Computed values

ZrSnPo (P4/nmm) was studied in r²SCAN+rVV10, where its imaginary part of the interband dielectric function at 3 eV equals 21 and its imaginary part of the interband dielectric function at 5 eV equals 14.
Within r²SCAN, SrRh6SiSb3 (P-6m2) is found to have an imaginary part of the interband dielectric function at 3 eV of 14 and an imaginary part of the interband dielectric function at 5 eV of 6.9.
Au4InSb (Cm) was studied in r²SCAN, where its imaginary part of the interband dielectric function at 0.5 eV equals 51, its imaginary part of the interband dielectric function at 0.75 eV equals 40, its imaginary part of the interband dielectric function at 1 eV equals 45, its imaginary part of the interband dielectric function at 1.25 eV equals 55, its imaginary part of the interband dielectric function at 1.5 eV equals 37 and its imaginary part of the interband dielectric function at 2 eV equals 20.
Ir3Ga2B (Pmm2) was studied in r²SCAN, where its imaginary part of the interband dielectric function at 3 eV equals 12 and its imaginary part of the interband dielectric function at 5 eV equals 9.4.
Pd9Cu2Sn (P4/mmm) was studied in r²SCAN, where its imaginary part of the interband dielectric function at 3 eV equals 10 and its imaginary part of the interband dielectric function at 5 eV equals 6.4.
Within r²SCAN, SrNi2SnSb (P4/nmm) is found to have an imaginary part of the interband dielectric function at 3 eV of 6.8 and an imaginary part of the interband dielectric function at 5 eV of 6.5.
Y4Pd15In (P4/mmm) was studied in r²SCAN, where its imaginary part of the interband dielectric function at 3 eV equals 19 and its imaginary part of the interband dielectric function at 5 eV equals 9.3.
Ba3YMg4 (P4/mmm) was studied in r²SCAN, where its imaginary part of the interband dielectric function at 0.5 eV equals 64, its imaginary part of the interband dielectric function at 0.75 eV equals 44, its imaginary part of the interband dielectric function at 1 eV equals 22, its imaginary part of the interband dielectric function at 1.25 eV equals 14, its imaginary part of the interband dielectric function at 1.5 eV equals 12 and its imaginary part of the interband dielectric function at 2 eV equals 11.
Within r²SCAN, La2Au3Ga6 (P-62m) is found to have an imaginary part of the interband dielectric function at 3 eV of 19 and an imaginary part of the interband dielectric function at 5 eV of 7.5.
AgZnGaAl2 (P21/m) was studied in r²SCAN, where its imaginary part of the interband dielectric function at 3 eV equals 9.5 and its imaginary part of the interband dielectric function at 5 eV equals 2.2.
CaY2S3 (P-3m1) was studied in r²SCAN, where its imaginary part of the interband dielectric function at 0.5 eV equals 21, its imaginary part of the interband dielectric function at 0.75 eV equals 4.9, its imaginary part of the interband dielectric function at 1 eV equals 4.7, its imaginary part of the interband dielectric function at 1.25 eV equals 33, its imaginary part of the interband dielectric function at 1.5 eV equals 12 and its imaginary part of the interband dielectric function at 2 eV equals 3.4.
Within r²SCAN, Sc2FeCu (Fm-3m) is found to have an imaginary part of the interband dielectric function at 0.5 eV of 30, an imaginary part of the interband dielectric function at 0.75 eV of 35, an imaginary part of the interband dielectric function at 1 eV of 47, an imaginary part of the interband dielectric function at 1.25 eV of 38, an imaginary part of the interband dielectric function at 1.5 eV of 28 and an imaginary part of the interband dielectric function at 2 eV of 16.